Simulation summary

When AgAsO4 (C2/c) is calculated with r2SCAN, the hole mass (at 7° from [10−1]) is 1.9 m_e, the hole mass (along b) is 6.3 m_e and the hole mass (at 10° from [101]) is 12 m_e. We ran r2SCAN on Cs$_{2}$Li$_{2}$O$_{4}$Pu (C2/m, No. 12) and found that its hole mass (at 6° from the normal to the bc plane) is 19 m_e. When Ba$_{4}$C$_{2}$CuNaO$_{10}$ (I-42m, No. 121) is calculated with r2SCAN, the hole mass (in the ab plane) is 1.5 m_e. We ran r2SCAN on CaF$_{5}$Lu (C2/c, No. 15) and found that its hole mass (at 19° from [101]) is 11 m_e and its hole mass (at 3° from [10−1]) is 37 m_e. We ran r2SCAN+rVV10 on BrF$_{2}$RbTl$_{2}$ (P2$_{1}$/m, No. 11) and found that its hole mass (at 16° from the normal to the bc plane) is 0.81 m_e, its hole mass (along b) is 1.6 m_e and its hole mass (at 16° from c) is 2.0 m_e. When I$_{6}$Sn$_{2}$V (C2/m, No. 12) is calculated with r2SCAN+U+rVV10, the hole mass (at 9° from [10−1]) is 0.64 m_e, the hole mass (at 17° from [101]) is 1.2 m_e and the hole mass (along b) is 1.3 m_e. When C$_{18}$H$_{14}$F$_{2}$N$_{2}$Si (P-1, No. 2) is calculated with r2SCAN+rVV10, the hole mass (at 17° from the normal to the ab plane) is 8.9 m_e, the hole mass (at 15° from [110]) is 19 m_e and the hole mass (at 20° from [1−10]) is 36 m_e. When Na$_{3}$S$_{6}$Sb$_{2}$Sc (C2/m, No. 12) is calculated with r2SCAN, the hole mass (at 2° from a) is 0.25 m_e, the hole mass (along b) is 0.63 m_e and the hole mass (at 2° from the normal to the ab plane) is 2.3 m_e. We ran r2SCAN+U+rVV10 on Cl$_{9}$Mg$_{2}$MnRb$_{3}$ (P-3m1, No. 164) and found that its hole mass (in the ab plane) is 1.7 m_e and its hole mass (along c) is 8.8 m_e. We ran r2SCAN+U+rVV10 on Cl$_{6}$Mn$_{2}$Zn (C2/c, No. 15) and found that its hole mass (at 5° from the normal to the bc plane) is 2.8 m_e, its hole mass (along b) is 3.8 m_e and its hole mass (at 5° from c) is 17 m_e. We ran r2SCAN on Bi$_{5}$Nb$_{4}$Rh$_{5}$ (I-4, No. 82) and found that its hole mass (in the ab plane) is 2.8 m_e and its hole mass (along c) is 0.72 m_e. We ran r2SCAN+rVV10 on Br$_{6}$NaRb$_{2}$Tl$_{3}$ (C2/m, No. 12) and found that its hole mass (at 13° from [101]) is 1.4 m_e, its hole mass (along b) is 4.7 m_e and its hole mass (at 13° from [10−1]) is 4.8 m_e.